Computed values

Task: estimate the r²SCAN result for La₃Pt₂Si₂N₃(112) in I4/mmm, tetragonal (terminated by Si over LaN).
Answer: E_vac − E_F 3.05 eV

Task: estimate the HSE result for Hg2ZnTe3 in Cc.
Answer: theoretical minimum vertical gap between the valence and conduction bands 0.66 eV, theoretical energy gap including spin-orbit interaction 0.36 eV and theoretical minimum direct band gap with spin-orbit coupling 0.36 eV

Task: estimate the HSE result for a Sᵢ center in cadmium sulfide in P6₃mc, hexagonal.
Answer: charge-state transition level (1+/2+) referenced to the VBM 0.45 eV, charge-state transition level (1+/2+) under the CBM 1.71 eV, charge-state transition level (0/1+) referenced to the VBM 0.57 eV and donor ionization energy (0/1+) 1.60 eV

Task: estimate the r2SCAN+SOC result for holes in the valence band of NbIrS₄ (niobium iridium sulfide) in Pmn2₁, orthorhombic (remark: The undoped crystal's own electrons and holes change the coefficient by 10 μV/K or more up to 10¹⁸ per cm³ at 300 K, up to 10²⁰ at 600 K and up to 10²⁰ at 900 K, and the second set's often at heavier doping and lower temperature too. Those values, of which some even have their sign reversed, hang on the gap, and on giving electrons and holes the same relaxation time. r2SCAN usually makes a gap too narrow. HSE06 gives these bands a gap of 0.85 eV).
Answer: 600 K Seebeck coefficient when doped to 1e+18 carriers per cubic centimeter -130 μV K⁻¹, 600 K Seebeck coefficient when doped to 1e+19 carriers per cubic centimeter 43 μV K⁻¹, 600 K Seebeck coefficient when doped to 1e+20 carriers per cubic centimeter 256 μV K⁻¹ and 600 K Seebeck coefficient when doped to 1e+21 carriers per cubic centimeter 80 μV K⁻¹

Task: estimate the r²SCAN result for Hf₅N₄ (hafnium nitride) in I4/m, tetragonal (biaxially strained by -2.4% in the (110) plane) (remark: doubtful: the k-mesh, or the interpolation on it, may be too coarse).
Answer: near-Fermi-level density of states (DOS, window half-width ≈ 0.2 eV) 0.430 states/eV per atom

Task: estimate the r2SCAN+rVV10 with HSE06 band edges result for the Cu₂CdSnS₄(001)/LiF(100) interface.
Answer: VBO (Cu₂CdSnS₄ − LiF) 4.28 eV and CBO (Cu₂CdSnS₄ − LiF) -6.49 eV

Q: What does DD-RSH-CAM with spin-orbit coupling give for ordered Ga₀.₅Al₀.₅F₃ in R3̄, rhombohedral?
A: The theoretical band gap E_g is 13.63 eV.

Task: estimate the HSE result for Cs2MgFe(CN)6 in Fm-3m.
Answer: theoretical minimum vertical gap between the valence and conduction bands 6.03 eV and theoretical energy gap including spin-orbit interaction 5.77 eV

Q: What does r2SCAN+rVV10 with HSE06 band edges give for a SrPd₂(100) contact to RbAlF₄(001) (remark: this method failed a lab check: a barrier's change between two metals on one substrate)?
A: The electron Schottky barrier is 1.49 eV and the hole Schottky barrier is 8.17 eV.

Q: What does r2SCAN+rVV10 with HSE06 band edges give for an YP(100) contact to GaP(110) (remark: this method failed a lab check: a barrier's change between two metals on one substrate)?
A: The electron Schottky barrier is 1.05 eV and the hole Schottky barrier is 1.16 eV.

Task: estimate the HSE result for Ba₂AgTeO₆(112) in I4/m, tetragonal (terminated by O over O and O, from the bulk band edges).
Answer: surface ionization potential 7.01 eV

Task: estimate the r²SCAN result for X2-erbium monosilicate.
Answer: α_e 2.27, electron polaron binding energy 149 meV, electron polaron mass 0.79 m_e and average energy of the polar longitudinal-optic modes 64 meV